Within r2SCAN+rVV10, Lu₅RbTe₈ [C2/m, #12] is found to have a cell volume of 959.0 Å³, a number of formula units Z of 2 and a volume per atom of 34.25 Å³.

Within PET-OMat-S (machine-learned potential), RuCo3Cu4Au [Imm2] is found to have a unit cell volume of 225.9 Å³ and a number of formula units Z of 2.

ordered Cd₀.₂₅Zn₀.₇₅O [Amm2, #38] was studied in DFT (PBEsol), where its unit-cell volume (16 atoms) equals 213.4 Å³.

Within r2SCAN meta-GGA, Cu₂Pt₄La₃ [C2/m, #12] is found to have a cell volume (18 atoms) of 394.2 Å³.

HgCd₂BeSe₄ [Pmm2, #25] was studied in r2SCAN meta-GGA, where its unit-cell volume equals 204.7 Å³ and its number of atoms in the cell equals 8.

SnLi₁₀P₂S₁₂ [P4₂mc, #105] was studied in HSE06 hybrid DFT, where its volume of the unit cell (Z = 2) equals 992.4 Å³ and its volume per atom equals 19.85 Å³.

Within r2SCAN meta-GGA, Pu₃Na₄SbS₈ [R-3m, #166] is found to have a unit cell volume (hexagonal axes) of 1133 Å³ and a number of atoms in the cell of 48.

Within r2SCAN meta-GGA, ZnAu₁₂Pd₃ [P4/mmm, #123] is found to have a conventional cell volume (Z = 1) of 268.3 Å³.

ZnSnCdSe₃ [P3m1, #156] was studied in rMS-RPBEl, where its volume of the unit cell (Z = 1) equals 138.8 Å³.

ordered Cd₀.₅Zn₀.₅BeS₂ [Pc, #7] was studied in r2SCAN+rVV10, where its unit cell volume (16 atoms) equals 284.3 Å³ and its volume per atom equals 17.77 Å³.

Within DFT (PBEsol), CuAgSrGe₂ [F222, #22] is found to have a unit cell volume (20 atoms) of 389.4 Å³ and a volume per atom of 19.47 Å³.

Within mBEEF, RuNi [Pm-3m, #221] is found to have a cell volume V of 23.73 Å³, a number of formula units Z of 1 and a volume per atom of 11.86 Å³.